DFT results

Crystal & Symmetry & System & Theory & E_m (3D) [eV] \\
\hline
Ti6C5O & C2/m & O diffusing interstitially, path: the easiest that leads in all three directions & r2SCAN on a learned potential's paths & 0.66 \\